Simulation summary

* AgFe2AlTe4 [I-42m]: r²SCAN+rVV10 volume of the conventional unit cell (Z = 2) 462.7 Å³
* RbZn4As3 [R-3m]: r²SCAN+rVV10 volume of the conventional unit cell (hexagonal axes) 531.4 Å³, number of formula units Z 3, volume per atom 22.14 Å³
* mercuric sulfate (HgSO4) [Pmn21]: LDA volume of the conventional unit cell (12 atoms) 146.0 Å³, volume per atom 12.17 Å³
* Ca3Sb2Te2S4 [R-3m]: r²SCAN+rVV10 volume of the conventional unit cell (hexagonal axes, 33 atoms) 866.2 Å³